## K2CaSnS4 (I-42m)
r2SCAN+rVV10 results
formation energy per atom: -1.41 eV atom⁻¹

## PtB (I4/mmm), (112) surface, ending in B over 2 Pt
r²SCAN results
vertical relaxation of surface boron (negative towards the centre of the slab): -0.37 Å